When InRh3Tb2 [P-3m1, #164] is calculated with a learned potential, quasi-harmonic to first order, at constant pressure, on a structure that the potential relaxed and DFT didn't, the MLIP-predicted specific heat at constant pressure at 300 K is 147.6 J/(mol K). When RuMgSb [P4/nmm, #129] is calculated with a learned potential, quasi-harmonic to first order, at constant pressure, on a structure that the potential relaxed and DFT didn't, the MLIP-predicted specific heat at constant pressure at 300 K is 70.8 J/(mol K). When SnZnDy [P6_3/mmc, #194] is calculated with a learned potential, quasi-harmonic to first order, at constant pressure, on a structure that the potential relaxed and DFT didn't, the MLIP-predicted specific heat at constant pressure at 300 K is 73.5 J/(mol K). We ran a learned potential, quasi-harmonic to first order, at constant pressure, on a structure that the potential relaxed and DFT didn't on Zr5Si3C [P6_3/mcm, #193] and found that its MLIP-predicted specific heat at constant pressure at 300 K is 198.0 J/(mol K).